[r²SCAN+rVV10] As₂Te₀.₇₂₂Se₂.₂₇₈ (C2/m), configurationally random alloy: average As–Te bond length = 2.79 Å, average As–Se bond length = 2.63 Å
[r²SCAN+rVV10] CuGaTeS (I-42d), configurationally random alloy: average Cu–Te bond length = 2.56 Å, average Cu–S bond length = 2.31 Å, average Ga–Te bond length = 2.59 Å, average Ga–S bond length = 2.34 Å
[r²SCAN+U] (NiₓCo₁₋ₓ)₂GeO₄ (x = 0.25) (Fd-3m), configurationally random alloy: average Ni–O bond length = 2.07 Å, average Co–O bond length = 2.09 Å
[r²SCAN+rVV10] GaSb₁₋ₓAsₓ (x = 0.889) (F-43m), configurationally random alloy: average Ga–Sb bond length = 2.59 Å, average Ga–As bond length = 2.45 Å
[DFT-r2SCAN] Nb₁₋ₓMoₓ (x = 0.5) (Im-3m), configurationally random alloy: average first-neighbour Nb–Nb interatomic distance = 2.82 Å, average Nb–Mo bond length = 2.79 Å, average first-neighbour Mo–Mo interatomic distance = 2.76 Å
[r²SCAN+U] (NiₓFe₁₋ₓ)₂GeO₄ (x = 0.25) (Fd-3m), configurationally random alloy: average Ni–O bond length = 2.09 Å, average Fe–O bond length = 2.13 Å
[DFT-r2SCAN] TiₓHf₁₋ₓP₂ (x = 0.25) (Pnma), configurationally random alloy: average Ti–P bond length = 2.64 Å, average Hf–P bond length = 2.70 Å
[DFT-r2SCAN] Sc₂Ge₁.₅Si₀.₅O₇ (C2/m), configurationally random alloy: average Ge–O bond length = 1.75 Å, average Si–O bond length = 1.63 Å
[DFT-r2SCAN] Co21Ga0.5Hf1.5B6 (Fm-3m), random alloy: average Co–Ga bond length = 2.39 Å, average Co–Hf bond length = 2.48 Å
[DFT-r2SCAN] Cu₂Cd₀.₇₅Mn₀.₂₅SiS₄ (Pmn2₁), configurationally random alloy: average Cd–S bond length = 2.54 Å, average Mn–S bond length = 2.44 Å
[DFT-r2SCAN] Sc0.9In0.1NbO4 (P2/c), random alloy: average Sc–O bond length = 2.12 Å, average In–O bond length = 2.16 Å
[DFT-r2SCAN] VₓNb₁₋ₓB₂ (x = 0.75) (P6/mmm), configurationally random alloy: average V–B bond length = 2.32 Å, average Nb–B bond length = 2.36 Å
[r²SCAN+U] V0.5In1.5O3 (R-3c), random alloy: average V–O bond length = 2.07 Å, average In–O bond length = 2.19 Å
[DFT-r2SCAN] V₃Si₀.₅Sn₀.₅ (Pm-3n), configurationally random alloy: average V–Si bond length = 2.63 Å, average V–Sn bond length = 2.77 Å
[r²SCAN+rVV10] ZnSnSb0.208P1.792 (I-42d), random alloy: average Zn–Sb bond length = 2.59 Å, average Zn–P bond length = 2.38 Å, average Sn–Sb bond length = 2.74 Å, average Sn–P bond length = 2.53 Å
[DFT-r2SCAN] Gd2Ti1.5Ru0.5O7 (Fd-3m), random alloy: average Ti–O bond length = 1.97 Å, average Ru–O bond length = 2.00 Å